Computed values

Calculations on holes in CaCd2Sb2 in P-3m1 with r2SCAN + spin-orbit coupling (remark: The undoped crystal's own electrons and holes change the coefficient by 10 μV/K or more up to 10¹⁸ per cm³ at 600 K and up to 10¹⁹ at 900 K, and the second set's often at heavier doping and lower temperature too. Those values, of which some even have their sign reversed, hang on the gap, and on giving electrons and holes the same relaxation time. r2SCAN usually makes a gap too narrow. HSE06 gives these bands a gap of 0.56 eV) yield a thermopower S with 1e+18 carriers/cm³ at 600 K of 183 uV/K, a thermopower S with 1e+19 carriers/cm³ at 600 K of 274 uV/K and a thermopower S with 1e+20 carriers/cm³ at 600 K of 141 uV/K.

With r2SCAN + spin-orbit coupling, we obtain for holes in AgC6F5 in Cmcm a thermopower S with 1e+18 carriers/cm³ at 600 K of 636 uV/K, a thermopower S with 1e+19 carriers/cm³ at 600 K of 438 uV/K, a thermopower S with 1e+20 carriers/cm³ at 600 K of 243 uV/K and a thermopower S with 1e+21 carriers/cm³ at 600 K of 67 uV/K.